Computed values

According to DFT (r2SCAN), HfWMn4 (space group F-43m) has a mean density of states in a window of roughly ±0.2 eV centred on EF of 1.456 states/eV per atom.

According to PBEsol+SOC, CaVNiAs2 (space group I-4m2) has a mean density of states in a window of roughly ±0.2 eV centred on EF of 0.545 states/eV per atom, a largest atomic spin magnetic moment of 1.008 Bohr magnetons and a maximum on-site orbital magnetic moment (absolute value) of 0.011 Bohr magnetons.

At the PBEsol+D3(BJ) level, SrGe3Si (space group I4mm) shows a mean density of states in a window of roughly ±0.2 eV centred on EF of 0.386 states/eV per atom.

According to OFR2, In4GaAs3Sb2 (space group Imm2) (+2.25% biaxial strain in the (010) plane) has a mean density of states in a window of roughly ±0.2 eV centred on EF of 0.559 states/eV per atom.

At the BLYP level, YCu3Al2 (space group Cmmm) shows a mean density of states in a window of roughly ±0.2 eV centred on EF of 0.395 states/eV per atom.

At the r²SCAN+rVV10 level, the (1 1 0) face of Ta5Pd (space group P4/mmm) (9.3 Å film) shows a mean density of states in a window of roughly ±0.2 eV centred on EF of 0.987 states/eV per atom.

At the hybrid DFT (HSE06) level, Zr3MnO (space group Pm-3m) shows a mean density of states in a window of roughly ±0.2 eV centred on EF of 0.510 states/eV per atom, an electron spin polarization in an energy window around EF of -30.78 %, a shear modulus (VRH average) of 65.33 GPa, a VRH-averaged elastic modulus E of 169.2 GPa, an elastic stiffness constant C11 of 223.6 GPa and an elastic stiffness constant C12 of 94.35 GPa.

At the r²SCAN+SOC level, Mg2Rh2P (space group P4/mbm) shows a mean density of states in a window of roughly ±0.2 eV centred on EF of 0.434 states/eV per atom.

At the DFT-PBEsol level, the (1 0 0) face of YZrBi (space group I4/mmm) (4.3 Å film) shows a mean density of states in a window of roughly ±0.2 eV centred on EF of 1.650 states/eV per atom.

At the DFT-PBEsol level, Sc2Ir3Zn (space group P-3m1) shows a mean density of states in a window of roughly ±0.2 eV centred on EF of 0.318 states/eV per atom, a shear modulus (VRH average) of 78.38 GPa, a VRH-averaged elastic modulus E of 207.3 GPa, an elastic stiffness constant C11 of 314.5 GPa, an elastic stiffness constant C12 of 141.8 GPa and an elastic stiffness constant C13 of 128.0 GPa.

At the optB88-vdW level, Ta3NbW2Pt2 (space group Pmm2) shows a mean density of states in a window of roughly ±0.2 eV centred on EF of 0.793 states/eV per atom.

According to DFT (r2SCAN), Ga2Al2N3P (space group Cm) (+2% uniaxial strain along [001], other dimensions held) has a mean density of states in a window of roughly ±0.2 eV centred on EF of 0.024 states/eV per atom, a ΔE vs. the undeformed cell of 3.903 meV/atom and a uniaxial stress σ (positive in tension) of 4.884 GPa.

According to WC, WGaP (space group C2) has a mean density of states in a window of roughly ±0.2 eV centred on EF of 0.288 states/eV per atom.

According to DFT-PBEsol, the (001) surface of V3Mo (space group Cmcm) (6.4 Å film) has a mean density of states in a window of roughly ±0.2 eV centred on EF of 1.240 states/eV per atom.

At the DFT (LDA) level, Sb3Se2 (space group R-3m) shows a mean density of states in a window of roughly ±0.2 eV centred on EF of 0.619 states/eV per atom.

At the WC level, LiScIrAs (space group F-43m) shows a mean density of states in a window of roughly ±0.2 eV centred on EF of 0.080 states/eV per atom.

At the HSE12 level, Pt3Cu2 (space group R-3m) shows a mean density of states in a window of roughly ±0.2 eV centred on EF of 0.395 states/eV per atom.

According to DFT-PBEsol, Ba2IrCu (space group R3m) (+1.5% biaxial strain in the (0001) plane) has a mean density of states in a window of roughly ±0.2 eV centred on EF of 0.442 states/eV per atom, a Fermi velocity averaged over the Fermi surface of 2.745 10⁵ m/s, a ΔE vs. the undeformed cell of 4.591 meV/atom and a mean in-plane stress (negative in compression) of 1.445 GPa.

At the optB88-vdW level, SrNi2Ga2 (space group Fddd) shows a mean density of states in a window of roughly ±0.2 eV centred on EF of 0.567 states/eV per atom.

According to PBEsol+SOC, VNi2Sn (space group Fm-3m) (on the lattice of NbNi2Sn) has a mean density of states in a window of roughly ±0.2 eV centred on EF of 1.411 states/eV per atom, a largest atomic spin magnetic moment of 0.997 Bohr magnetons and a maximum on-site orbital magnetic moment (absolute value) of 0.006 Bohr magnetons.

According to r²SCAN+SOC, ZrV2C2 (space group Immm) (on the lattice of ZrNb2C2) has a mean density of states in a window of roughly ±0.2 eV centred on EF of 0.448 states/eV per atom.

According to TM, cubic perovskite SrNbO3 (space group Pm-3m) has a mean density of states in a window of roughly ±0.2 eV centred on EF of 0.247 states/eV per atom.

At the mBEEF level, TaHfWMo (space group F-43m) (on the lattice of TaNbWMo) shows a mean density of states in a window of roughly ±0.2 eV centred on EF of 1.024 states/eV per atom and a Fermi velocity averaged over the Fermi surface of 6.040 10⁵ m/s.

At the rVV10 level, AgPbSBr (space group P4/nmm) shows a mean density of states in a window of roughly ±0.2 eV centred on EF of 0.184 states/eV per atom.

According to hybrid DFT (HSE06), NbWB (space group Cmcm) has a mean density of states in a window of roughly ±0.2 eV centred on EF of 0.245 states/eV per atom.

At the DFT-PBEsol level, HfSc2Ga4 (space group Immm) shows a mean density of states in a window of roughly ±0.2 eV centred on EF of 0.816 states/eV per atom.

According to DFT-PBEsol, IrPt3Rh4 (space group R-3m) (at 3 GPa) has a mean density of states in a window of roughly ±0.2 eV centred on EF of 1.473 states/eV per atom.

At the DFT-PBEsol level, the (1 1 0) face of Mg4In2N (space group I4_1/amd) (6.2 Å film) shows a mean density of states in a window of roughly ±0.2 eV centred on EF of 0.493 states/eV per atom.

At the rSCAN level, NiAs-type niobium(II) sulfide (space group P6_3/mmc) shows a mean density of states in a window of roughly ±0.2 eV centred on EF of 0.660 states/eV per atom and a Fermi velocity averaged over the Fermi surface of 5.502 10⁵ m/s.

According to DFT (r2SCAN), TiRuSi (space group P-62m) (on the lattice of TiCoSi) has a mean density of states in a window of roughly ±0.2 eV centred on EF of 0.491 states/eV per atom.

According to hybrid DFT (HSE06), Sc6AlGaO2 (space group Fmmm) has a mean density of states in a window of roughly ±0.2 eV centred on EF of 0.414 states/eV per atom.

At the vdW-DF-C09 level, the (0 0 1) face of Ti4VN4 (space group I4/m) (8.4 Å film) shows a mean density of states in a window of roughly ±0.2 eV centred on EF of 0.500 states/eV per atom.